Computed values

PET-OMAD-S (machine-learned potential) predicts that CdHgZn3S5 (R3m) (remark: doubtful: the k-mesh, or the interpolation on it, may be too coarse) has a lattice thermal conductivity along the c axis at 300 K of 1.012 W/(m K).

PBEsol predicts that ordered Mg₀.₅Cd₀.₂₅Zn₀.₂₅S (I4̄2m) (remark: doubtful) has a lattice thermal conductivity along the c axis at 300 K of 7.494 W/(m K).